First-principles data

* K$_2$GeOS$_2$ (space group C2/m, no. 12): r²SCAN+rVV10 magnitude of C$_Q$(O) 5.78 MHz, highest nuclear quadrupole resonance frequency of oxygen 1.57 MHz
* ScZr$_3$N (100) (space group Pm-3m, no. 221), ScZr termination above Zr$_2$N: DFT-r2SCAN WF 3.3 eV